Calculated properties

Calculations on Fe on Mg's site in ilmenite-type MgGeO3 (R-3) with r2SCAN with HSE06 band edges yield an unpaired electron count at charge +3 of 3, an unpaired electron count at charge +2 of 4, an unpaired electron count at charge +1 of 5 and an unpaired electron count at charge 0 of 4.
Calculations on Ag on In's site in AgInS2 (R-3m) with r2SCAN with HSE06 band edges (remark: further charges may be stable) yield an unpaired electron count at charge 0 of 0.00, an unpaired electron count at charge -1 of 1 and an unpaired electron count at charge -2 of 0.00.
Calculations on the point defect Vac_Ge in Ge2Se5Sr2 (P21/c) (site 4e at 0.49 0.02 0.69) with r2SCAN+rVV10 with HSE06 band edges (remark: further charges may be stable) yield an unpaired electron count at charge +2 of 0.00, an unpaired electron count at charge 0 of 0.00, an unpaired electron count at charge -1 of 1 and an unpaired electron count at charge -2 of 0.00.
Calculations on the point defect Vac_Hf in Hf2Pt4Sb4Zr (I-42m) with r2SCAN with HSE06 band edges yield an unpaired electron count at charge -3 of 1 and an unpaired electron count at charge -4 of 0.00.
With r2SCAN with HSE06 band edges, we obtain for O vacancy in BaZr(BO3)2 (R-3) (remark: further charges may be stable) an unpaired electron count at charge +2 of 0.00, an unpaired electron count at charge 0 of 0.00, an unpaired electron count at charge -1 of 1 and an unpaired electron count at charge -2 of 0.00.
With r2SCAN with HSE06 band edges, we obtain for the point defect Vac_Si in CuInS4Si (I-4) (remark: further charges may be stable) an unpaired electron count at charge +2 of 0.00, an unpaired electron count at charge +1 of 1, an unpaired electron count at charge 0 of 0.00 and an unpaired electron count at charge -2 of 0.00.
Calculations on the point defect Si_Sb in Ag3S2SbSe2 (C2) with r2SCAN+rVV10 with HSE06 band edges (remark: further charges may be stable) yield an unpaired electron count at charge 0 of 1 and an unpaired electron count at charge -1 of 0.00.
Calculations on C on Bi's site in Y3Au3Bi4 (I-43d) with r2SCAN+rVV10 with HSE06 band edges yield an unpaired electron count at charge +1 of 0.00, an unpaired electron count at charge 0 of 1 and an unpaired electron count at charge -1 of 0.00.
With r2SCAN+rVV10 with HSE06 band edges, we obtain for the point defect Fe_Mg in MgSe2Zn (P-4m2) an unpaired electron count at charge +1 of 5, an unpaired electron count at charge 0 of 4 and an unpaired electron count at charge -1 of 3.
Calculations on the point defect F_O in Ba2O6SrW (R-3) with r2SCAN with HSE06 band edges (remark: further charges may be stable) yield an unpaired electron count at charge +1 of 0.00 and an unpaired electron count at charge 0 of 1.
With r2SCAN with HSE06 band edges, we obtain for the point defect O_i in Au2BaO8Sr4 (I4/mmm) an unpaired electron count at charge 0 of 0.00, an unpaired electron count at charge -1 of 1 and an unpaired electron count at charge -2 of 0.00.
Calculations on the point defect W_Nb in AlNbO8Sr4 (P21/c) with r2SCAN with HSE06 band edges yield an unpaired electron count at charge +1 of 0.00 and an unpaired electron count at charge 0 of 1.
With r2SCAN with HSE06 band edges, we obtain for N on S's site in Mg6SeS5 (C2/m) (site 4g at 0 0.33 0) an unpaired electron count at charge +1 of 0.00, an unpaired electron count at charge 0 of 1 and an unpaired electron count at charge -1 of 0.00.
With r2SCAN with HSE06 band edges, we obtain for the point defect Ta_i in aluminium tantalate (C2/m) an unpaired electron count at charge +5 of 0.00, an unpaired electron count at charge +4 of 1, an unpaired electron count at charge +3 of 2, an unpaired electron count at charge +2 of 1, an unpaired electron count at charge +1 of 0.00 and an unpaired electron count at charge 0 of 1.
Calculations on the point defect O_i in Ag2CdO4 (I41/a) with r2SCAN with HSE06 band edges yield an unpaired electron count at charge +1 of 1 and an unpaired electron count at charge 0 of 0.00.
With r2SCAN+rVV10 with HSE06 band edges, we obtain for Cl vacancy in AlICl6 (P21) (site 2a at 0.2 0.04 0.32) an unpaired electron count at charge +1 of 0.00, an unpaired electron count at charge 0 of 1 and an unpaired electron count at charge -1 of 0.00.